DFT results

When AlB2-type NbB2 (P6/mmm) is calculated with DFT-LDA, the volume of the conventional unit cell is 26.82 Å³, the number of atoms in the cell is 3 and the volume per atom is 8.940 Å³. When Cd$_{2}$Mg$_{3}$Te$_{6}$Zn (Cm) is calculated with PET-OMat-S (machine-learned potential), the volume of the conventional unit cell is 821.5 Å³ and the number of formula units Z is 2. When Hg$_{9}$Se (R-3m) is calculated with r2SCAN+rVV10, the volume of the conventional unit cell (hexagonal axes, 30 atoms) is 763.2 Å³ and the volume per atom is 25.44 Å³. We ran DFT (PBEsol) on GeS$_{4}$Si (P1) and found that its volume of the conventional unit cell (24 atoms) is 540.6 Å³. When CNiO$_{3}$ (R-3c) is calculated with CHGNet 0.3.0 (machine-learned potential) (remark: not the ground state), the volume of the conventional unit cell (hexagonal axes, Z = 6) is 283.3 Å³. When CuLaNi$_{3}$P$_{4}$Sr (Pmm2) is calculated with DFT (r2SCAN), the volume of the conventional unit cell (Z = 1) is 156.8 Å³. We ran DFT (r2SCAN) on Al$_{2}$B$_{8}$Cl$_{3}$NaO$_{18}$Sr$_{4}$ (P4$_{2}$nm) and found that its volume of the conventional unit cell is 928.8 Å³, its number of atoms in the cell is 72 and its volume per atom is 12.90 Å³. When Ag$_{2}$BaSe$_{2}$ (I4/mmm) is calculated with PET-OMAD-S (machine-learned potential), the volume of the conventional unit cell (Z = 2) is 238.9 Å³. When N$_{2}$NbV (Pmm2) is calculated with SevenNet-l3i5 (machine-learned potential), the volume of the conventional unit cell is 40.01 Å³ and the number of formula units Z is 1. When HfNiCu (I4mm) is calculated with hybrid DFT (HSE06), the volume of the conventional unit cell is 87.45 Å³ and the number of atoms in the cell is 6. We ran DFT (r2SCAN) on Ge$_{3}$Ru$_{4}$Ti (I4/mmm) and found that its volume of the conventional unit cell is 219.1 Å³, its number of atoms in the cell is 16 and its volume per atom is 13.70 Å³. When La (Im-3m) is calculated with vdW-DF2, the volume of the conventional unit cell (2 atoms) is 82.80 Å³ and the volume per atom is 41.40 Å³. We ran DFT (r2SCAN) on AlN$_{3}$Sc$_{2}$ (Immm) and found that its volume of the conventional unit cell is 125.7 Å³ and its number of atoms in the cell is 12. We ran revTPSS on La$_{3}$Si$_{2}$ (P4/mbm) and found that its volume of the conventional unit cell is 273.5 Å³ and its number of formula units Z is 2. When Na2Mg3F8 (C2/m) is calculated with DFT (r2SCAN), the volume of the conventional unit cell is 322.4 Å³, the number of atoms in the cell is 26 and the volume per atom is 12.40 Å³. We ran PET-OMAD-S (machine-learned potential) on Mg2Pb2PAs3 (C2) and found that its volume of the conventional unit cell (16 atoms) is 452.0 Å³. When CrRu$_{4}$Ta$_{3}$ (Im-3m) is calculated with AM05, the volume of the conventional unit cell (16 atoms) is 237.9 Å³. We ran optB88-vdW on Y2HfNbSi2 (P-4m2) and found that its volume of the conventional unit cell (Z = 1) is 129.4 Å³ and its volume per atom is 21.56 Å³. When K$_{2}$Na$_{2}$SSe (P4mm) is calculated with DFT (r2SCAN), the volume of the conventional unit cell (6 atoms) is 163.8 Å³. We ran EAM (force field) on CoCuNi (I4mm) and found that its volume of the conventional unit cell is 67.61 Å³, its number of atoms in the cell is 6 and its volume per atom is 11.27 Å³. When MoTaSe4 (P-6m2) is calculated with r2SCAN+D3(BJ), the volume of the conventional unit cell is 127.8 Å³ and the number of atoms in the cell is 6. We ran DFT (PBEsol) on HfNbNiSi$_{2}$ (C2/m) and found that its volume of the conventional unit cell is 292.3 Å³ and its number of atoms in the cell is 20. When chalcopyrite MgP$_{2}$Si (I-42d) is calculated with MACE-MPA-0 (machine-learned potential), the volume of the conventional unit cell is 338.5 Å³ and the number of formula units Z is 4. When MoSi$_{4}$W (C2/m) is calculated with BLYP, the volume of the conventional unit cell is 172.7 Å³ and the number of formula units Z is 2. We ran hybrid DFT (HSE06) on Ag$_{3}$CsTe$_{2}$ (C2/m) and found that its volume of the conventional unit cell is 495.6 Å³ and its number of atoms in the cell is 12. We ran SevenNet-l3i5+D3(BJ) (machine-learned potential) on Al$_{3}$AsP$_{2}$ (P3m1) and found that its volume of the conventional unit cell is 125.8 Å³ and its number of atoms in the cell is 6. When C$_{2}$NbTa (P4/mmm) is calculated with DFT (r2SCAN), the volume of the conventional unit cell is 44.77 Å³ and the number of atoms in the cell is 4. We ran DFT (r2SCAN) on O$_{5}$SSrTa$_{2}$ (Cm) and found that its volume of the conventional unit cell is 285.8 Å³ and its number of formula units Z is 2. We ran DFT (r2SCAN) on AlIn$_{5}$P$_{4}$Sb$_{2}$ (P3m1) and found that its volume of the conventional unit cell is 333.2 Å³ and its number of atoms in the cell is 12. We ran DFT (r2SCAN) on Pd$_{3}$Si$_{3}$Ti (Pm) and found that its volume of the conventional unit cell is 617.4 Å³ and its number of formula units Z is 6. We ran DFT (r2SCAN) on GeNaO$_{6}$Re (P312) and found that its volume of the conventional unit cell (Z = 1) is 111.7 Å³. We ran DFT (r2SCAN) on AlO$_{3}$Y (R32) and found that its volume of the conventional unit cell (hexagonal axes) is 341.1 Å³ and its number of formula units Z is 6.